r2SCAN + SOC gives Rb2Mg2S3 (space group C2/m) a spin splitting ΔE_VB of 0.00 meV, a linear spin-splitting coefficient for holes of 0.00 eV Å, a SOC-induced conduction-band spin splitting of 0.00 meV and a linear spin-splitting coefficient of the conduction band of 0.00 eV Å.